DFT results

zinc-blende GaP, (001)-plane biaxial strain: +0.5% by DFT (LDA) -> direction-averaged hole mass m_h (harmonic mean) 0.193 m0, strain energy 0.450 meV atom⁻¹, half-trace of the in-plane stress tensor (compression negative) 0.719 GPa [measured: unstrained GaP (sphalerite, F-43m): hole mass = 0.67 m_e]
RbGeCl₂F in P2₁/m, #11 by r2SCAN+rVV10 -> net magnetization 0.00 μ_B/atom
cubic AlSb by PBEsol on HSE06 bands with spin–orbit coupling -> electron mobility (directional average, 300 K) 344.1 cm²/(V s), μ_h (300 K, directional average) 462.6 cm²/(V s) [measured: electron mobility = 200 cm²/(V s) (cubic, 300 K), hole mobility = 400 cm²/(V s) (cubic)]
NaAuIn₂ in Cmcm, #63 by DFT (r2SCAN) -> net magnetization 0.00 μ_B/atom
KAuTe in P6₃/mmc, #194 by r2SCAN with spin-orbit coupling -> E_g (r2SCAN+SOC) 0.00 eV, r2SCAN topological gap 0.00 eV
HfIrBe in Pnma, #62 by DFT (PBE) -> mass density 14.34 g/cm3, E_hull (compound itself excluded from the hull) -62 meV atom⁻¹, cohesive energy 6.59 eV/atom, DOS at E_F 0.55 per eV per atom
LiAg2Ge in Fm-3m by anisotropic Eliashberg theory in PBEsol -> T_c (aniso. Eliashberg) 0.3 K
Mg₃Pd₄Tl in Im-3m, #229 by DFT (r2SCAN) -> photon-energy span of the hyperbolic band 0.00 eV, C* value in CIELAB colour space 14, CIELAB lightness 80, colour coordinate a* 9, b* 10, lowest plasma energy E_p over electric-field directions 5.62 eV